| formula | space group | case | functional | remark | result |
|---|---|---|---|---|---|
| CuMgSe₂ | P6̄m2, No. 187 | - | GGA-PBEsol | - | bulk modulus B0 63 GPa |
| PdCoCa₂O₅ | Cmc2₁, No. 36 | - | r²SCAN+U | - | energy above hull (E_hull) 76 meV atom⁻¹; D_calc 5.18 g/cm3 |
| V₃TiLi₃O₈ | C2/m, No. 12 | - | r²SCAN+U | - | effective mass of holes at 9° to the a-axis 1.4 m0; b-axis hole effective mass 4.0 m0; effective mass of holes at 9° to the ab-plane normal 9.5 m0 |
| GaScBa₂O₅ | Imma, No. 74 | at 600 K | r2SCAN meta-GGA | - | frequency ω at which the normalized cumulative κL of 100 nm grains reaches 50% 68 cm⁻¹; frequency ω at which the normalized cumulative κL of 100 nm grains reaches 90% 395 cm⁻¹ |
| LiZn(CO₃)(OH) | Pmn2₁, No. 31 | substitutional F impurity at the O site (F_O), site 2a at 0 0.53 0.94 | r²SCAN with HSE06 band edges | - | (+/-) transition level above the valence band 3.82 eV; (+/-) transition level below the conduction band 2.11 eV |
| CuTl₂RbCl₅ | I422, No. 97 | - | r²SCAN+U+rVV10 | - | energy above hull (E_hull) 18 meV atom⁻¹; D_calc 4.93 g/cm3; DFT+SOC formation energy -1.227 eV per atom |
| Mn₂CdBr₆ | P3̄1m, No. 162 | - | r²SCAN+U+rVV10 | - | electron density-of-states effective mass 0.42 m0; conduction-band effective DOS at 300 K 6.9e+18 cm^-3; energy offset of the next same-spin conduction band 0.47 eV; valence-band hole effective mass 3.5 m0; valence band DOS mass 7.2 m0; valence-band effective DOS at 300 K 4.8e+20 cm^-3 |
| Pd₈LaCaB₂ | P6/mmm, No. 191 | - | r2SCAN meta-GGA | - | optical absorption per unit volume of a small spherical particle in water between 400 and 700 nm 17 μm²/μm³; optical absorption per unit volume of a small spherical particle in water between 700 and 1350 nm 4.7 μm²/μm³ |
| NiTiSb | F4̄3m, No. 216 | - | r2SCAN meta-GGA | without LO-TO splitting | highest Γ-point phonon frequency 228 cm⁻¹ |
| Tl₃NaCs₂Cl₆ | C2/m, No. 12 | - | r²SCAN+rVV10 | - | me* 0.56 m0 |
| Sc₃Li₃GeSe₈ | R3̄m, No. 166 | - | r2SCAN meta-GGA | - | mean atomic volume 21.7 Å³/atom |
| GaRu₄Mn₂Ge | R3̄m, No. 166 | - | r2SCAN meta-GGA | - | ε1 at 633 nm 9.3; absorptive part ε2 of the complex permittivity for 633 nm light 27 |
| GaAs | - | N-Si pair (N_As–Si_As) | HSE06 hybrid DFT | shallow levels aren't counted | only thermodynamically stable charge state -1 e |
| SbSe2 | C2/m | electrons | r²SCAN+SOC | The undoped crystal's own electrons and holes change the coefficient by 10 μV/K or more up to 10¹⁸ per cm³ at 900 K, and the second set's often at heavier doping and lower temperature too. Those values hang on the gap, and on giving electrons and holes the same relaxation time. r2SCAN usually makes a gap too narrow. HSE06 gives these bands a gap of 1.14 eV | Seebeck coefficient (1e+18 cm⁻³ doping, 600 K) -534 μV K⁻¹; Seebeck coefficient (1e+19 cm⁻³ doping, 600 K) -341 μV K⁻¹; Seebeck coefficient (1e+20 cm⁻³ doping, 600 K) -180 μV K⁻¹; Seebeck coefficient (1e+21 cm⁻³ doping, 600 K) -70 μV K⁻¹ |
| InGeTe₃ | R3̄, No. 148 | wavelength: 980, thickness: 1500, diameter: 20, bias: 2, gap: HSE06, bands: hse06, hole mobility: 45 | a device simulation on DFT inputs | with an input set by hand | photodiode hole mobility μh 45.0 cm2/V·s |
| InAu₆Ti₂ | C2/m, No. 12 | - | r2SCAN meta-GGA | - | mean imaginary dielectric constant ε₂ due to interband transitions at wavelengths of 800 to 2500 nm 35 |